HSE06+D3 predicts that cesium silver bismuth chloride double perovskite has a total magnetic moment per atom of 0.00 Bohr magnetons per atom.
r2SCAN meta-GGA gives HfFeAs (Pnma) a shear modulus μ of 77 GPa and a modulus of elasticity of 196 GPa.
r²SCAN+rVV10 predicts that Lu3O3(BO3) (C2/m) has a theoretical density of 8.82 g/cc, an energy above the convex hull of competing phases of 58 meV/atom and an E_coh per atom of 7.31 eV/atom.
PET-OMAD-S (machine-learned potential) predicts that rhodium (Fm-3m) has a v_L (polycrystal) of 6.355 km s⁻¹, a polycrystalline transverse sound velocity of 3.745 km s⁻¹ and a θ_D^el of 519.2 K. Experiment gives it a longitudinal speed of sound of 6 km/s, a transverse speed of sound of 3.64 km/s and a Debye temperature of 480 K (low-temperature value).